DFT results

We ran DFT (r2SCAN) on Cu5Li3Ge4O12 [P2/m, no. 10] and found that its net magnetic moment is 0.00 μB/formula unit.
When Co12Ir3Pd [P-6m2, no. 187] is calculated with DFT (r2SCAN) (remark: another spin order may be lower), the magnetic moment is 23.49 μB per formula unit.